{"compound": "CuZnZr4", "space_group": "I422, No. 97", "method": "DFT-r2SCAN", "lightness (L*)": 82, "CIE 1976 a* coordinate": -1, "yellowness (b*)": 5, "CIE 1976 a,b chroma": 5}